Ga2PSb (space group P-4m2, No. 115) by LAK => unit cell volume 102.1 Å³, number of formula units Z 1
LaLuO3 (space group R-3c) by MACE-MPA-0 (machine-learned potential) => unit-cell volume (hexagonal axes) 442.6 Å³, number of formula units Z 6
silver (Ag) by DFT (r2SCAN) => cell volume V (4 atoms) 69.11 Å³
CdMg2Te4Zn (space group Cm, No. 8) by DFT-PBEsol => cell volume V 511.5 Å³, number of formula units Z 2
BaRh4Sn6 (space group I-42m, No. 121) by DFT (r2SCAN) => volume of the unit cell 485.3 Å³, number of atoms in the cell 22
CS3Zn (space group R-3c, No. 167) by MACE-MPA-0+D3(BJ) (machine-learned potential) => conventional cell volume (hexagonal axes) 506.7 Å³, number of formula units Z 6, volume per atom 16.89 Å³
BaFe2H6 (space group P6/mmm, No. 191) by DFT-PBEsol => unit cell volume (9 atoms) 88.15 Å³
C2N3Ta2W3 (space group P3m1, No. 156) by DFT-PBEsol => conventional cell volume (10 atoms) 104.2 Å³
B2Mo4NiSi (space group I4/mcm, No. 140) by DFT (r2SCAN) => unit-cell volume (Z = 4) 381.1 Å³
Sr2AlBiO6 (space group P4/mmm) by DFT-PBEsol => unit-cell volume (Z = 1) 129.2 Å³
Hg4Mg5S4Te6Zn (space group Pm, No. 6) by DFT-PBEsol => conventional cell volume 584.4 Å³, number of atoms in the cell 20
CdFeIn8 (space group C222, No. 21) by WC => unit-cell volume 489.8 Å³, number of atoms in the cell 20
β-silver iodide by BLYP => unit cell volume (4 atoms) 158.6 Å³
BaCd2P2 (space group P-3m1, No. 164) by PBE+D3(BJ) => unit-cell volume (Z = 1) 127.2 Å³
GeMn4Ru (space group Cmmm, No. 65) by hybrid DFT (HSE06) (remark: doubtful) => conventional cell volume (Z = 2) 189.2 Å³
As6La5Sc (space group C2/m, No. 12) by DFT-PBEsol => volume of the conventional unit cell 650.2 Å³, number of formula units Z 2
L12 ZrAl3 (space group Pm-3m) by DFT-PBEsol => unit cell volume 67.46 Å³, number of atoms in the cell 4
InSi (space group Cmcm, No. 63) by PET-OMAD-S (machine-learned potential) => volume of the unit cell 166.8 Å³, number of atoms in the cell 8
Al2AuY (space group Cmcm, No. 63) by DFT (r2SCAN) => unit cell volume (16 atoms) 309.0 Å³
HgIr7 (space group Fm-3m, No. 225) by DFT-PBEsol => unit cell volume 470.3 Å³, number of atoms in the cell 32
sphalerite-type cadmium selenide by DFT-PBE => cell volume V 239.0 Å³, number of atoms in the cell 8
AlGaSb2 (space group P3m1, No. 156) by MACE-MPA-0 (machine-learned potential) => unit cell volume 119.4 Å³, number of formula units Z 1, volume per atom 29.86 Å³
Co2NiSi6 (space group Immm, No. 71) by SevenNet-l3i5 (machine-learned potential) => volume of the conventional unit cell 232.0 Å³, number of atoms in the cell 18, volume per atom 12.89 Å³
AsIr2O5 (space group P2/m, No. 10) by r²SCAN+rVV10 => conventional cell volume 192.3 Å³, number of atoms in the cell 16
Al3GaP3Sb (space group Amm2, No. 38) by PET-OMat-S (machine-learned potential) => unit cell volume 366.6 Å³, number of formula units Z 2
Hf3Zr2TaN6 (space group P3m1) by HISS => cell volume V (Z = 1) 136.7 Å³
NbPt (space group P4/mmm) by DFT (r2SCAN) => unit cell volume (Z = 1) 32.30 Å³
lanthanum yttrium oxide (LaYO3) (space group Imma, No. 74) by r²SCAN-L => unit-cell volume 308.4 Å³, number of atoms in the cell 20
Be4KLi2NaP3Sb (space group Cm, No. 8) by PET-OMAD-S (machine-learned potential) => conventional cell volume 417.1 Å³, number of formula units Z 2, volume per atom 17.38 Å³
SeTeZn2 (space group R3m, No. 160) by Stillinger-Weber (force field) => unit cell volume (hexagonal axes, 12 atoms) 307.7 Å³
Mg3N2 (space group Pn-3m) by hybrid DFT (HSE06) => volume of the conventional unit cell (10 atoms) 124.9 Å³, volume per atom 12.49 Å³
manganese hexafluorotitanate (MnTiF6) (space group R-3, No. 148) by DFT (r2SCAN) => unit cell volume (hexagonal axes) 330.2 Å³, number of formula units Z 3, volume per atom 13.76 Å³